DFT results

We ran DFT-PBEsol on Rh3Co13 in Cmm2 (remark: another spin order may be lower) and found that its total moment μ_tot is 22.21 μB per formula unit. When Pa2MnSi5 in Amm2 is calculated with DFT-r2SCAN, the total moment μ_tot is 0.00 μB per formula unit. When ZrTiFeAl3 in R3m is calculated with DFT (LDA) (remark: another spin order may be lower), the total magnetic moment is 1.07 μB per formula unit. We ran TASK on K3ReH6 in Fm-3m (remark: other calculations of this phase find no net moment) and found that its magnetic moment is 2.0 μB per formula unit. When Sc2Mg2Zr2Nb4NiAl9 in R-3m is calculated with DFT-r2SCAN, the magnetic moment per formula unit is 0.00 μB. We ran r2SCAN+D4 on GaI3 in R-3 and found that its magnetic moment per formula unit is 0.00 μB. When Y8Ir in P-3m1 is calculated with DFT-PBEsol, the total magnetic moment per formula unit is 0.00 μB. When NiMnP2O7 in C2 is calculated with r2SCAN+U, the total magnetic moment per formula unit is 0.00 μB. When Ba2LaBiO6 in C2/m is calculated with r2SCAN+rVV10, the total spin moment per formula unit is 0.00 μB. When EuPtTiTe5 in C2/m is calculated with DFT-r2SCAN (remark: the magnetic order is undecided), the magnetic moment is 6.81 μB/formula unit. When CuRuBr6 in C2/m is calculated with rVV10 (remark: other calculations of this phase find no net moment), the total spin moment is 1.01 μB/formula unit. We ran DFT-HSE06 on BaScO3 in Pm-3m (remark: the magnetic order is undecided) and found that its total spin moment is 1.0 μB per formula unit. We ran r2SCAN+rVV10 on Nb6Hg2Zn in I4/mmm and found that its magnetic moment is 0.00 μB/formula unit. When Ce2Os6B in Fm-3m is calculated with DFT-r2SCAN, the total spin moment is 0.00 μB per formula unit. When K3GaF6 in Fm-3m is calculated with DFT-HSE06, the total magnetic moment per formula unit is 0.00 μB. We ran DFT-PBEsol on Hf2CoIn in P4/mmm (remark: the magnetic order is undecided) and found that its net moment is 0.81 μB/formula unit. We ran DFT-PBE on CaIrB in Cmce and found that its magnetic moment per formula unit is 0.00 μB. When CaCrO3 in Pnma is calculated with r2SCAN+rVV10 (remark: not the ground state), the magnetic moment per formula unit is 2.0 μB. When LaSnSbO6 in P312 is calculated with DFT-HSE06, the net magnetic moment is 0.00 μB per formula unit. We ran DFT-r2SCAN on PtAuSn5Bi2 in R3m and found that its magnetic moment is 0.00 μB per formula unit. When Be3Sc2F12 in Pbcn is calculated with PBE0, the total magnetic moment is 0.00 μB/formula unit. We ran r2SCAN+U+rVV10 on TlTiCl3 in Cmcm and found that its magnetic moment is 0.00 μB/formula unit. When Au3Hg in P-3m1 is calculated with DFT-r2SCAN, the net moment is 0.00 μB/formula unit. When Ta2WC3 in P63mc is calculated with DFT-r2SCAN, the total magnetic moment is 0.00 μB/formula unit.